compound, symmetry, case, method, frequency below which heat is carried (50%) [cm-1], frequency below which heat is carried (90%) [cm-1]
Mg4B6O12Se, "I-43m, #217", at 300 K, r2SCAN meta-GGA, 79, 280